First-principles data

Formula; Space group; Theory; Volume of the conventional unit cell [Å³]; Number of atoms in the cell
Ti2SiB2; P-6m2; r2SCAN meta-GGA; 56.40; 5